With r²SCAN+rVV10 and r²SCAN, we obtain for CdDy2S4 (Fd-3m, cubic) an electron Frohlich coupling of 1.02, an electron polaron binding of 37 meV, an electron polaron mass of 0.31 m_e, a hole Frohlich coupling of 1.95, a hole polaron binding of 72 meV and a hole polaron mass of 1.6 m_e. Calculations on B6ScTi2 (P6/mmm, hexagonal) with DFT-r2SCAN yield an interband ε2 (3 eV) of 15 and an interband ε2 (5 eV) of 9.3. Calculations on La4O10PbSn (P2/m, monoclinic) (uniaxially strained by +3% along [010]) with r²SCAN+rVV10 yield a volume of 13.9 Å³/atom. With DFT-r2SCAN, we obtain for K2NiF4-type Ba2O4Zr a shear modulus (Hill average) of 59.39 GPa, a Young's modulus (Hill average) of 152.3 GPa, an elastic constant C11 of 228.0 GPa, an elastic constant C12 of 58.24 GPa and an elastic constant C13 of 69.97 GPa. Calculations on amorphous Ta0.5Y0.5O1.22N0.52 on GaN with dielectric-dependent PBE0 (remark: a learned potential made the glass) yield a computed insulator gap of 4.157 eV. Calculations on C10H9NO5S (P-1, triclinic) with r²SCAN+rVV10 yield an electron mass (at 17° from [1−10]) of 4.6 m_e, an electron mass (at 24° from [110]) of 6.5 m_e and an electron mass (at 14° from the normal to the ab plane) of 21 m_e. Calculations on Al6Ga2Zr (C2/m, monoclinic) with DFT-r2SCAN yield a colour CIELAB (L*) of 88, a colour CIELAB (a*) of 0.00, a colour CIELAB (b*) of -1 and a colour CIELAB (C*) of 1. Calculations on free carriers (electrons) in zinc-blende beryllia with r²SCAN with spin–orbit coupling yield a highest power factor over relaxation time (300 K) of 9.2 ×10¹⁰ W/(m K² s), a highest power factor over relaxation time (600 K) of 26 ×10¹⁰ W/(m K² s) and a highest power factor over relaxation time (900 K) of 47 ×10¹⁰ W/(m K² s). With r²SCAN+rVV10, we obtain for AlCa3Na3Sb4 (P6_3mc, hexagonal) (temperature: 300 K) a lattice thermal conductivity (a) of 0.92 W/(m K), a lattice thermal conductivity (b) of 0.92 W/(m K) and a lattice thermal conductivity (c) of 1.0 W/(m K). Calculations on Lu on CdSe(0001) with DFT-r2SCAN yield an interface energy of -2.78 J/m². With r²SCAN+rVV10, we obtain for InAlNbSe5 (C2) a largest atomic moment of 0.53 μB, a magnetisation of 0.00 T and a lead of parallel spins over the best other order of -3 meV per magnetic atom. Calculations on melt-quenched amorphous Ge0.05Sb0.39Se0.56 with r²SCAN with HSE06's shift (remark: a learned potential made the glass) yield a refractive index at 1550 nm of 3.381. Calculations on AgGaO8Se2 (C2/m, monoclinic) with DFT-HSE06 yield a volume of 14.2 Å³/atom. With DFT-r2SCAN, we obtain for B2MgRu5Y2 (P4/mbm, tetragonal) a plasma frequency of 3.93 eV, a rms Fermi velocity of 3.12 ×10⁵ m/s, a resistivity times mean free path of 12.0 ×10⁻¹⁶ Ω m², a lowest plasma frequency of 2.48 eV, a highest plasma frequency of 5.84 eV and a resistivity times mean free path along best axis of 6.37 ×10⁻¹⁶ Ω m². With MACE-MPA-0 (machine-learned potential), we obtain for HfMoP4Ta2 (Pmm2, orthorhombic) a lowest optical phonon at the zone centre (negative if imaginary) of 78.17 cm⁻¹. Calculations on P2_1/m ZrS3(001) covered by Pm-3m CsCl(110) with r²SCAN+rVV10 yield a work of separation of 0.230 J/m², a shortest distance across of 3.56 Å and an interface dipole of -0.185 eV. With r²SCAN+rVV10 and r²SCAN, we obtain for AgBaInTe3 (P2_1/m, monoclinic) a mean longitudinal polar phonon of 16 meV. Calculations on AlNZr2 MAX phase with DFT-r2SCAN yield a bulk modulus of 151 GPa. Calculations on Al3Ge2PdSr3 (P-62m, hexagonal) with MACE-MPA-0 (machine-learned potential) yield a lowest optical phonon at the zone centre (negative if imaginary) of 75.33 cm⁻¹. Calculations on La2MoTe3O12 (Pnma) with DFT-r2SCAN yield an elastic constant (C44) of 19.7 GPa, an elastic constant (C55) of 24.5 GPa and an elastic constant (C66) of 25.8 GPa. With PET-OMat-S (machine-learned potential), we obtain for Ba3Br2N4Sr (P1, triclinic) a volume of 24.9 Å³/atom. Calculations on Bi2Sb4SeTe8 (Cm, monoclinic) with PBEsol+D3 yield a computed smallest direct gap of 0.321 eV. With DFT-r2SCAN, we obtain for the (101) surface of Ge4Hf3Ni4Ti (I-42m, tetragonal) (spin-unpolarized) (remark: may be polar) a surface energy of 2.45 J/m2. Calculations on Sc3Co2Si3 (Cmcm) with DFT-r2SCAN yield a thermal expansion at 300 K (a) of 7.0 ppm/K, a thermal expansion at 300 K (b) of 9.9 ppm/K and a thermal expansion at 300 K (c) of 9.2 ppm/K.